Computed values

formula  space group  method  remark  result
Ag3Ga3SiS8  P-4  HSE06 hybrid DFT  -  cell volume V 330.9 Å³; number of formula units Z 1
In3As2Sb  No. 157  r2SCAN meta-GGA  -  unit cell volume (12 atoms) 368.2 Å³
B3N2As  No. 156  LAK  -  conventional cell volume 51.15 Å³; number of atoms in the cell 6
MgCdSe2  No. 156  DFT (PBE)  -  cell volume V 112.9 Å³; number of formula units Z 1
Sc2ZrO  P63/mmc  SevenNet-l3i5 (machine-learned potential)  doubtful: it relaxed to a cell whose proportions differ from the given one's by over 8%  unit cell volume (8 atoms) 127.9 Å³
Sc2As2STe5  R3m  r²SCAN+rVV10  -  conventional cell volume (hexagonal axes) 819.6 Å³; number of atoms in the cell 30
wolframite-type FeWO4  -  vdW-DF-cx  -  unit cell volume (Z = 2) 130.0 Å³; volume per atom 10.83 Å³
Hg4Ag3  No. 139  r2SCAN meta-GGA  -  volume of the unit cell 287.6 Å³; number of atoms in the cell 14
La2Cu3InSn4  No. 115  r2SCAN meta-GGA  -  volume of the conventional unit cell (Z = 1) 229.3 Å³
CoCrVO5  No. 15  PBE+U  -  unit-cell volume 391.0 Å³; number of atoms in the cell 32
LaCo3B2  No. 191  r2SCAN meta-GGA  -  volume of the conventional unit cell (Z = 1) 68.40 Å³
A-type Pr2O3  P-3m1  r²SCANh  -  conventional cell volume 79.60 Å³; number of formula units Z 1; volume per atom 15.92 Å³